First-principles data

Sr7Zr(BO3)6 (R-3); r2SCAN + SOC; energy separation of the spin-split valence bands 0.00 meV; k-linear spin-splitting coefficient of the valence band 0.00 eV Å; spin-orbit-induced spin splitting in the conduction band 0.00 meV; k-linear conduction-band spin-splitting coefficient 0.00 eV Å
In₂Cd₂Pt₃ (R3̄m); DFT (r2SCAN); bulk modulus B 124 GPa
cubic HoKRb₂F₆, conduction electrons; r2SCAN + SOC; Seebeck coefficient (1e+18 cm⁻³ doping, 300 K) -412 μV K⁻¹; Seebeck coefficient (1e+19 cm⁻³ doping, 300 K) -221 μV K⁻¹; Seebeck coefficient (1e+20 cm⁻³ doping, 300 K) -72 μV K⁻¹
MoTbO₄F (P2₁/c), temperature: 300; hybrid DFT (HSE06); phonon thermal conductivity along c at room temperature from Boltzmann transport calculations with the HSE06 hybrid functional 2.61 W/m·K
a-Ba₀.₅Y₀.₅O₁.₀₇N₀.₁₂/Si; r2SCAN with hybrid band edges (remark: a learned potential made the glass; this method failed its lab check); band offset CBM(Ba₀.₅Y₀.₅O₁.₀₇N₀.₁₂) − CBM(Si) 1.004 eV; band offset VBM(Si) − VBM(Ba₀.₅Y₀.₅O₁.₀₇N₀.₁₂) 1.142 eV
CdZnTe₂ (Cm); rSCAN (remark: doubtful: it includes the strain energy of another functional's geometry); formation energy from the elements -0.5 eV per atom
B2 TlLi; DFT (r2SCAN); D(EF) with spin-orbit interaction 0.28 per eV per atom
Mo₂V₂O₁₁ (R3̄m), conduction electrons; r2SCAN + SOC (remark: The undoped crystal's own electrons and holes change the coefficient by 10 μV/K or more up to 10¹⁹ per cm³ at 900 K, and the second set's often at heavier doping and lower temperature too. Those values hang on the gap, and on giving electrons and holes the same relaxation time. r2SCAN usually makes a gap too narrow. HSE06 gives these bands a gap of 1.74 eV); Seebeck coefficient (1e+18 cm⁻³ doping, 900 K) -442 μV K⁻¹; Seebeck coefficient (1e+19 cm⁻³ doping, 900 K) -532 μV K⁻¹; Seebeck coefficient (1e+20 cm⁻³ doping, 900 K) -360 μV K⁻¹; Seebeck coefficient (1e+21 cm⁻³ doping, 900 K) -187 μV K⁻¹
RuY₂O₅ (C2/m); r2SCAN+rVV10; volume per atom 13 Å3/atom
PbLa₂Te (P4/mmm); hybrid DFT (HSE06); calculated energy gap including spin-orbit interaction 0.00 eV
Zr₂Al₄C₅ (C2/m), carbon-site bromine (Br(C)) (next to 6 Zr), substitution level 1/15; WC; mean density of states in a window of roughly ±0.4 eV centred on EF 0.188 states/eV per atom
Cd₂MgS₃ (Cmc2₁), (100) surface plane, 12.2 Å thick film; DFT-PBEsol; surface formation energy 0.4 J/m^2